tetragonal Co4YGe2 in P42/mnm, #136 | r2SCAN | Curie temperature: 768 K | mean field temperature: 1150 K | Curie Weiss temperature: 1150 K | magnon bandwidth: 707 meV
trigonal NbTlLiCl6 in P-31c, #163 | r2SCAN+rVV10 | Curie temperature: 9.9 K | mean field temperature: 14 K | Curie Weiss temperature: 14 K | magnon bandwidth: 11 meV | spin wave stiffness: 43 meV Å² | exchange stiffness: 0.07 pJ/m
triclinic IrY6Cl10 in P-1, #2 | r2SCAN | Curie temperature: 7.0 K | mean field temperature: 44 K | Curie Weiss temperature: 44 K | magnon bandwidth: 186 meV
tetragonal MnAg2F6 in P42/mnm, #136 | r2SCAN+U | Curie temperature: 12 K | mean field temperature: 17 K | Curie Weiss temperature: 17 K | magnon bandwidth: 5.5 meV | spin wave stiffness: 11 meV Å² | exchange stiffness: 0.10 pJ/m